- orthorhombic Mg<sub>3</sub>NiU<sub>2</sub>Ru<sub>3</sub>SbO<sub>20</sub> in Cmm2: DFT-r2SCAN density 6.61 g/cc, signed distance to the hull of all other phases (positive above) 17 meV per atom, cohesive energy per atom 5.43 eV atom⁻¹
- AgCuHgSiSe4 in I-4: DFT-r2SCAN E above hull 8 meV per atom, cohesive energy per atom 3.08 eV atom⁻¹, density 6.17 g/cc, ΔH<sub>f</sub> (incl. SOC) -0.334 eV atom⁻¹
- tetragonal ordered Mg<sub>0.25</sub>Hg<sub>0.25</sub>Cd<sub>0.5</sub>S in I-42m, missing S atom, in the growth that favours it most: r2SCAN+rVV10 with HSE06 band edges formation energy in the +2 charge state with the Fermi level at the valence band maximum -0.07 eV, formation energy in the +1 charge state with the Fermi level at the valence band maximum 1.49 eV, formation energy in the 0 charge state with the Fermi level at the valence band maximum 1.93 eV, formation energy in the -1 charge state with the Fermi level at the valence band maximum 4.45 eV, formation energy in the -2 charge state with the Fermi level at the valence band maximum 6.87 eV
- trigonal ordered K<sub>0.5</sub>Na<sub>0.5</sub>CuSe in P-3m1: PET-OMAD-S (machine-learned potential) bulk elastic modulus 41 GPa
- orthorhombic AgGa<sub>3</sub>Al<sub>4</sub> in Imm2: DFT-r2SCAN interband part of Im ε(ω) at a photon energy of 0.5 eV 254, interband part of Im ε(ω) at a photon energy of 0.75 eV 137, interband part of Im ε(ω) at a photon energy of 1 eV 94, interband part of Im ε(ω) at a photon energy of 1.25 eV 63, interband part of Im ε(ω) at a photon energy of 1.5 eV 45, interband part of Im ε(ω) at a photon energy of 2 eV 23
- orthorhombic ZrWCoSi<sub>2</sub> in F222: DFT-HSE06 (remark: doubtful) volume per atom 15.3 A^3/atom
- hexagonal YPtIn in P-62m: DFT-r2SCAN (remark: without LO-TO splitting) top zone-centre optical mode 177 cm-1
- rhombohedral perovskite cesium germanium bromide: r2SCAN+rVV10 conduction-band density-of-states effective mass 0.30 m0, conduction-band effective DOS at 300 K 4.2e+18 cm⁻³, E<sub>CB2</sub> − E<sub>CB1</sub> 0.08 eV, effective mass of holes 0.15 m0, m<sub>h</sub>* (DOS) 0.14 m0, effective density of states at the valence band edge at 300 K 1.3e+18 cm⁻³